DFT (PBE) predicts that AlB$_{2}$ [P6/mmm, hexagonal] has a conventional cell volume of 25.77 Å³ and a number of atoms in the cell of 3.
MACE-MPA-0 (machine-learned potential) gives Zn$_{6}$GeO$_{8}$ [Fm-3m, cubic] a volume of the conventional unit cell (Z = 4) of 645.3 Å³ and a volume per atom of 10.76 Å³.
DFT (LDA) gives BeZnSe$_{2}$ [R3m, rhombohedral] a cell volume (hexagonal axes, Z = 3) of 227.5 Å³ and a volume per atom of 18.96 Å³.
DFT (PBEsol) predicts that Ni$_{7}$Li$_{3}$ [C2/m, monoclinic] has a volume of the unit cell of 210.1 Å³ and a number of atoms in the cell of 20.
SevenNet-l3i5 (machine-learned potential) predicts that PbAl$_{2}$ZrO$_{6}$ [P-3m1, trigonal] has a unit cell volume of 126.4 Å³, a number of formula units Z of 1 and a volume per atom of 12.64 Å³.
DFT (r2SCAN) predicts that Ca$_{2}$PtZn$_{3}$ [P6$_{3}$/mmc, hexagonal] has a volume of the unit cell (Z = 2) of 226.1 Å³ and a volume per atom of 18.84 Å³.
optB86b-vdW gives NOBr [Pnma, orthorhombic] a unit cell volume of 246.5 Å³, a number of atoms in the cell of 12 and a volume per atom of 20.54 Å³.
rVV10 gives Sn$_{2}$Ge$_{2}$Se$_{2}$TeS [Pm, monoclinic] a unit cell volume of 222.4 Å³ and a number of formula units Z of 1.
DFT (r2SCAN) gives ZnThN$_{2}$ [R-3m, rhombohedral] a unit cell volume (hexagonal axes, Z = 3) of 218.9 Å³ and a volume per atom of 18.24 Å³.
DFT (LDA) predicts that Ni4Ga3Ge4 [R-3m] has a volume of the conventional unit cell (hexagonal axes) of 460.7 Å³ and a number of formula units Z of 3.
PET-OMat-S (machine-learned potential) gives IrPdNi2Si4 [Pm] a unit-cell volume of 108.5 Å³ and a number of atoms in the cell of 8.
DFT (PBEsol) predicts that PdGa$_{3}$Sn [P2$_{1}$/m, monoclinic] has a unit cell volume of 183.1 Å³, a number of formula units Z of 2 and a volume per atom of 18.31 Å³.
PBE+U predicts that NaLaZrTiO$_{6}$ [P2/m, monoclinic] has a cell volume (Z = 1) of 129.1 Å³.
hybrid DFT (HSE06) predicts that CuAlGeSiAs$_{4}$ [I-4, tetragonal] has a unit cell volume of 347.0 Å³ and a number of formula units Z of 2.
r²SCAN+rVV10 gives ordered Sc$_{0.875}$Al$_{0.125}$N [Cmmm, orthorhombic] a cell volume V of 350.9 Å³ and a number of atoms in the cell of 32.
DFT (r2SCAN) predicts that ZrTa2C [P4/nmm] has a unit cell volume of 127.2 Å³ and a number of formula units Z of 2.